DFT results

compound; symmetry; theory; result
Tl2O; P-3m1; vdW-DF-cx; exfoliation energy (E_exf) 21.6 meV/Å²
Si2O3Cl2; #150; vdW-DF-cx; exfoliation energy (E_exf) 7.2 meV/Å²
CrCl2; #14; r²SCAN+rVV10; exfoliation energy (E_exf) 13.0 meV/Å²
Zr2PCl2; #166; optB86b-vdW; exfoliation energy (E_exf) 18.4 meV/Å²
Na2Mg(SO3)2·2H2O; #2; r²SCAN+rVV10; "exfoliation energy (E_exf) 32.7 meV/Å²; IP of the freestanding monolayer 5.80 eV; isolated-layer net areal moment density m/A 0 μB per nm²; calculated minimum vertical gap of the isolated monolayer minus its band gap 0.03 eV; calculated bulk-to-monolayer band-gap widening -0.48 eV"
GeAs; #156; r²SCAN+D4; exfoliation energy (E_exf) 20.0 meV/Å²
matlockite-type BiOI; -; r²SCAN+rVV10; exfoliation energy (E_exf) 17.1 meV/Å²
CdCl2-type CdBr2; R-3m; r²SCAN+D4; exfoliation energy (E_exf) 9.6 meV/Å²
LaI2; #139; r²SCAN+rVV10; exfoliation energy (E_exf) 16.5 meV/Å²
SiTe2; #21; r²SCAN+rVV10; exfoliation energy (E_exf) 14.1 meV/Å²
Ga2Al3Ge3Te4; #31; optB86b-vdW; exfoliation energy (E_exf) 21.2 meV/Å²
NiTe; #166; r²SCAN+rVV10; "exfoliation energy (E_exf) 36.3 meV/Å²; non-dispersion part of the exfoliation energy 17.4 meV/Å²"
K2O; #166; vdW-DF3-opt2; exfoliation energy (E_exf) 5.6 meV/Å²
PdTeS; #29; r²SCAN+rVV10; exfoliation energy (E_exf) 26.9 meV/Å²
BiTe2; #12; r²SCAN+rVV10; "exfoliation energy (E_exf) 21.6 meV/Å²; non-dispersion part of the exfoliation energy 6.1 meV/Å²"
CrBrCl2; #12; r²SCAN+rVV10; "exfoliation energy (E_exf) 13.3 meV/Å²; non-dispersion part of the exfoliation energy 2.3 meV/Å²"